Computed values

Task: estimate the MACE-MPA-0 (machine-learned potential) result for monoclinic BaTeP2O8 (C2/m).
Answer: cell volume 376.6 Å³ and number of atoms in the cell 24

Q: What does rev-vdW-DF2 give for trigonal HfWSe4 (P3m1)?
A: The unit cell volume is 136.2 Å³ and the number of atoms in the cell is 6.

Task: estimate the PET-OMAD-S+D3(BJ) (machine-learned potential) result for MgHgPbSiP4 (I-4).
Answer: cell volume (Z = 2) 362.6 Å³

Task: estimate the r2SCAN meta-GGA result for cubic Pd6TiSc (Fm-3m).
Answer: cell volume 485.8 Å³, number of formula units Z 4 and volume per atom 15.18 Å³

Task: estimate the r2SCAN meta-GGA result for TlCd2O2(BO3) (P2/m).
Answer: unit cell volume 231.1 Å³ and number of formula units Z 2

Task: estimate the r2SCAN+rVV10 result for TiP2S6 (Fdd2).
Answer: cell volume V 1788 Å³ and number of atoms in the cell 72

Q: What does r2SCAN meta-GGA give for rhombohedral ZnAuPdLa (R3m)?
A: The unit-cell volume (hexagonal axes, 12 atoms) is 257.1 Å³.

Q: What does r2SCAN+D3(BJ) give for Ga2TeSe (P63mc)?
A: The unit cell volume (8 atoms) is 219.6 Å³.

Task: estimate the r2SCAN meta-GGA result for rhombohedral Co3TiB2 (R-3m).
Answer: unit cell volume (hexagonal axes) 506.5 Å³, number of formula units Z 9 and volume per atom 9.380 Å³

Task: estimate the DFT (PBEsol) result for SrPdAg4 (P-6m2).
Answer: unit cell volume (Z = 1) 120.9 Å³ and volume per atom 20.14 Å³

Task: estimate the r2SCAN meta-GGA result for trigonal silver antimony selenide (AgSbSe2) (P3m1).
Answer: conventional cell volume 120.7 Å³ and number of formula units Z 1

Q: What does TPSS give for cubic CSi7 (P-43m)?
A: The volume of the conventional unit cell is 138.9 Å³ and the number of formula units Z is 1.